DFT results

Ge2Sb2Te5(0001) (P-3m1)/CdSe(111)A (F-43m) stack | r2SCAN+rVV10 | W_sep 0.363 J/m² | shortest interfacial contact distance 3.18 Å | interface dipole -0.364 eV
HgAl2Te3Se (P1) | r2SCAN+rVV10 | average Bader volume of Hg 28.1 Å^3 | average Bader volume of Al 8.0 Å^3 | average Bader volume of Te 44.0 Å^3 | average Bader volume of Se 37.8 Å^3
NbTiCu6S8 (P-4m2) | r²SCAN | worst-axis ρ0λ 41.3 ×10⁻¹⁶ Ω m²
Mg3ZnO4 (Pm-3m) | strained cells' stresses (r2SCAN+rVV10) | longitudinal modulus M passed to AMSET 338 GPa
RbKO2 (Aem2), 1 + 1 superlattice | SevenNet-0 (machine-learned potential) | ΔEf -1.05 eV atom⁻¹
Cu2Ge(PO4)2(OH)2·4H2O (P21/c) | r2SCAN shifted to the HSE06 gap | direct absorption onset at α = 1 μm⁻¹ 5.20 eV | calculated blueshift of the absorption onset from the bandgap 0.55 eV | direct absorption onset at α = 10 μm⁻¹ 6.24 eV | α_dir(589 nm) 0.00 per μm | theoretical maximum power conversion efficiency of a 0.5 μm thick solar cell from direct absorption 0.0 %
Rb2ZrI6O18 (R-3) | r²SCAN | bulk modulus B 26 GPa
amorphous Al2O3–B2O3–SiO2 (49.5 mol% Al2O3, 37.4 mol% B2O3, 13.1 mol% SiO2) | r²SCAN (remark: a learned potential made the glass) | zero-frequency dielectric constant 5.754